Formula & Symmetry & System & Method & Remark & Result \\
\hline
LiDyP4O12 (lithium dysprosium tetraphosphate) & C2/c & - & r2SCAN shifted to the HSE06 gap & 4f levels left out & direct optical absorption onset E_onset at 1 μm⁻¹ 8.63 eV; computed absorption onset relative to the band gap 0.53 eV; direct optical absorption onset E_onset at 10 μm⁻¹ 9.02 eV; absorption coefficient at 589 nm from direct transitions 0.00 per μm; photovoltaic efficiency limit of a 0.5 μm film from direct optical transitions 0.0 % \\
hexagonal InGaO3 & P6_3/mmc & Ga self-interstitial & r2SCAN with HSE06 band edges & further charges may be stable & no-phonon line energy for hole trapping by the defect in charge state +1 2.83 eV; reorganization energy for hole capture by the q = +1 defect 0.58 eV; mean phonon energy E_ph for capture of a hole by the +1 charge state 57 meV; lower-bound Huang-Rhys factor for capture of a hole by the defect with charge +1 10.3; classical barrier ΔE_b for non-radiative hole capture in the +1 charge state 2.16 eV; E_em (radiative h⁺ capture, initial charge +1) 2.24 eV \\